Calculated properties

| Crystal | Space group | Functional | Remark | Result |
|---|---|---|---|---|
| AlCrF5 | C2/m | r2SCAN+U | - | unit cell volume 368.8 Å³; number of atoms in the cell 28 |
| AuF₆Mn | R3̄ | MACE-MPA-0 (machine-learned potential) | doubtful: it relaxed to a cell whose proportions differ from the given one's by over 8% | unit cell volume (hexagonal axes) 385.8 Å³; number of formula units Z 3 |
| AgAlP₂S₆ | Fdd2 | r2SCAN+rVV10 | - | unit cell volume 1724 Å³; number of formula units Z 8 |
| Pb₃S₅TeZn₃ | P3m1 | PET-OMAD-S (machine-learned potential) | - | unit cell volume (Z = 1) 326.9 Å³; volume per atom 27.24 Å³ |
| Ba2Ir2AgRhB4 | C222 | PBEsol | - | unit cell volume 345.7 Å³; number of formula units Z 2; volume per atom 17.29 Å³ |
| B₂VW | Amm2 | PBEsol | - | unit cell volume 76.50 Å³; number of atoms in the cell 8; volume per atom 9.563 Å³ |
| NNd₅Se₄ | C2/m | r2SCAN | - | unit cell volume 989.2 Å³; number of formula units Z 4 |
| 1T-PdSe2 | P-3m1 | PBEsol | - | unit cell volume 57.60 Å³; number of formula units Z 1 |
| CsLiS | R3̄m | r2SCAN | - | unit cell volume (hexagonal axes, 18 atoms) 552.4 Å³ |
| O₄SnV | I4₁md | HSE06 | - | unit cell volume 260.2 Å³; number of atoms in the cell 24 |
| FeGa₃ | P4₂/mnm | vdW-DF-cx | - | unit cell volume (16 atoms) 249.1 Å³; volume per atom 15.57 Å³ |
| CdI2-type Br₂Co | - | rVV10 | - | unit cell volume (3 atoms) 73.94 Å³; volume per atom 24.65 Å³ |
| alpha-CW2 | P-3m1 | PBEsol | - | unit cell volume (3 atoms) 37.03 Å³ |
| NaCl-type CaSe | - | PBE | - | unit cell volume 211.8 Å³; number of formula units Z 4 |
| ordered Al₀.₇₅In₀.₂₅N | Pmmm | WC | - | unit cell volume (8 atoms) 76.16 Å³; volume per atom 9.520 Å³ |
| Al4P3As | Amm2 | GFN1-xTB (tight binding) | - | unit cell volume 342.9 Å³; number of formula units Z 2; volume per atom 21.43 Å³ |